{"formula": "spinel zinc gallate", "sg": "Fd3̄m", "xc": "r²SCAN+rVV10", "unit cell volume (Z = 8) [Å³]": 573.4}